Simulation summary

OsNd3O7 (space group Cmcm, #63) was studied in DFT-r2SCAN, where its Neel temperature without 4f moments equals 52 K, its mean field temperature without 4f moments equals 227 K and its Curie Weiss temperature without 4f moments equals -210 K.
Within DFT-PBEsol, PtNiHf6 (space group Pm-3, #200) is found to have a volume of 19 Å³/atom.
WFeBa2O6 (space group I4/mmm, #139) (temperature: 300) was studied in DFT-HSE06 (remark: without scattering by spins, k-mesh untested), where its lattice thermal conductivity in its best direction at 300 K by the Boltzmann equation in HSE06 equals 4.82 W/(m K), its mean lattice thermal conductivity with one isotope of each element at 300 K by the Boltzmann equation in HSE06 equals 4.28 W/(m K), its lattice thermal conductivity along a at 300 K by the Boltzmann equation in HSE06 equals 3.99 W/(m K), its lattice thermal conductivity along b at 300 K by the Boltzmann equation in HSE06 equals 3.99 W/(m K) and its lattice thermal conductivity along c at 300 K by the Boltzmann equation in HSE06 equals 4.82 W/(m K).
Within r²SCAN+rVV10 with HSE06 band edges, Ti_Li in TiTlLi3S4 (space group P-43m, #215) is found to have a zero phonon line (hole capture at charge 0) of 2.61 eV, a relaxation energy (hole capture at charge 0) of 0.27 eV, a mean phonon energy (hole capture at charge 0) of 49 meV, a lower bound on the Huang Rhys factor (hole capture at charge 0) of 5.6, a classical barrier to nonradiative capture (hole capture at charge 0) of 5.00 eV and an emission peak if radiative (hole capture at charge 0) of 2.33 eV.